Computed values

triclinic KYb(SO4)2 (P-1)
functional: hybrid DFT (HSE06)
calculated E_g: 4.04 eV

Rb2Cd3SiAs4 (Cm)
functional: r2SCAN+rVV10
distance between the nearest silicon and arsenic atoms: 2.39 angstrom
distance between the nearest cadmium and arsenic atoms: 2.57 angstrom
distance between the nearest rubidium and arsenic atoms: 3.34 angstrom

tetragonal MgScTi2N (P4/mmm)
functional: r2SCAN+SOC
density of states within about 0.2 eV of the Fermi energy: 0.595 states/eV per atom

monoclinic Cs2Ag3CeF12 (C2)
functional: DFT (r2SCAN)
hull distance: 62 meV per atom
cohesive energy per atom: 3.80 eV/atom
crystallographic density D_x: 4.31 g/cm³

rhombohedral Sc2SiS (R-3m)
functional: HSE06 + spin-orbit coupling
intrinsic thermopower at 300 K: -4 uV/K
intrinsic thermopower at 600 K: -8 uV/K
intrinsic thermopower at 900 K: -12 uV/K

NS2O (P-1), at 8 GPa
functional: PET-OMAD-S+D3(BJ) (machine-learned potential)
lowest zone-centre optic mode frequency (negative when imaginary): 50.70 1/cm

monoclinic Ca4HoO(BO3)3 (Cm)
functional: DFT (r2SCAN)
average Ca vibrational frequency ω_av: 227 1/cm
average Ho vibrational frequency ω_av: 130 1/cm
average B vibrational frequency ω_av: 904 1/cm
average O vibrational frequency ω_av: 463 1/cm

tetragonal Ca2Pt7AlAs3 (I-4m2)
functional: DFT (r2SCAN)
remark: metallic, and in good metals electrons carry most of the heat
Pugh ratio (K/G): 3.26
longitudinal sound velocity v_L: 4.12 km s⁻¹
transverse elastic wave velocity v_t: 1.92 km s⁻¹
average sound speed v_avg: 2.17 km s⁻¹
Debye characteristic temperature: 246 K
minimum lattice contribution to the thermal conductivity: 0.65 W/m·K

Y2SiS5 (P21/c)
functional: DFT (r2SCAN)
electron effective mass along [010]: 1.0 m_e
electron effective mass m_e* at 10° from a: 1.3 m_e
m_e* at 10° from the ab-plane normal: 1.9 m_e

orthorhombic Hf2FeSi (Cmcm)
functional: DFT (r2SCAN)
average volume per atom: 16.4 Å³ per atom

monoclinic Zr4V2In3C3 (C2/c)
functional: DFT (r2SCAN)
ρ × λ (worst axis): 46.0 ×10⁻¹⁶ Ω m²

monoclinic Li3Gd(BO3)2 (P2_1/c)
functional: DFT (r2SCAN)
Pugh ratio (K/G): 1.99
longitudinal sound velocity v_L: 6.06 km s⁻¹
transverse elastic wave velocity v_t: 3.32 km s⁻¹
average sound speed v_avg: 3.70 km s⁻¹
Debye characteristic temperature: 505 K
minimum lattice contribution to the thermal conductivity: 1.5 W/m·K

tetragonal Ga2Te5 (I4/m)
functional: r2SCAN+rVV10
formation enthalpy: -0.29 eV/atom

trigonal LiScTeSe (P3m1)
functional: r2SCAN+rVV10
crystallographic density D_x: 4.25 g/cm³
energy relative to competing phases: 63 meV per atom
cohesive energy per atom: 4.31 eV/atom

tetragonal K2MgSnTe4 (I-42m)
functional: hybrid DFT (HSE06)
lowest zone-centre optic mode frequency (negative when imaginary): 55.73 1/cm

monoclinic AgBiMgTe3 (P2_1/m)
functional: r2SCAN+rVV10
average Ag Bader charge: 0.08 e
average Bi Bader charge: 0.82 e
average Mg Bader charge: 1.61 e
average Te Bader charge: -0.84 e

monoclinic CuAlZrSiN4 (Pc), C_N center
functional: r2SCAN, against HSE06's band edges
energy of the defect's acceptor level (E_VBM = 0): 1.17 eV
deepest defect transition level, from the nearer of the VBM and CBM: 1.17 eV

rhombohedral Ba2LaSbO6 (R-3), F_O center, at the allowed chemical potentials that minimize its formation energy
functional: r2SCAN with HSE06 band edges
formation energy at the VBM for charge state +1: -2.17 eV
formation energy at the VBM for charge state 0: 2.40 eV
formation energy at the VBM for charge state -1: 6.03 eV

Ta2N (P-31m), +1.5% biaxial strain in the (0001) plane
functional: rSCAN
density of states within about 0.2 eV of the Fermi energy: 0.333 states/eV per atom

orthorhombic YbPtSi (Pnma)
functional: DFT (r2SCAN)
electric field gradient (EFG) V_zz at silicon nuclei: 2.58 ×10²¹ V/m²
EFG asymmetry parameter η at the Si site: 0.06

monoclinic Ta2PtSe4S2 (C2/m)
functional: r2SCAN+rVV10
average volume per atom: 21.5 Å³ per atom

BiIn2Se4 (Imma)
functional: r2SCAN+rVV10
ω_p: 3.09 eV
rms band velocity at the Fermi level: 6.61 ×10⁵ m/s
ρ_0λ product: 34.2 ×10⁻¹⁶ Ω m²
ħω_p,min: 2.71 eV
largest principal value of ω_p: 3.44 eV
ρλ along the most favorable axis: 28.3 ×10⁻¹⁶ Ω m²

rhombohedral MgCN2 (R-3m), p-type transport
functional: r2SCAN + spin-orbit coupling
thermoelectric power at 300 K and a carrier density of 1e+18 cm⁻³: 646 uV/K
thermoelectric power at 300 K and a carrier density of 1e+19 cm⁻³: 448 uV/K
thermoelectric power at 300 K and a carrier density of 1e+20 cm⁻³: 254 uV/K
thermoelectric power at 300 K and a carrier density of 1e+21 cm⁻³: 92 uV/K

AlB2-type yttrium disilicide (10-11)/tantalum oxynitride (100)
functional: r2SCAN+rVV10 with HSE06 band edges
remark: this method failed a lab check: a barrier's change between two metals on one substrate
n-type barrier height: 0.306 eV
p-type barrier height: 2.77 eV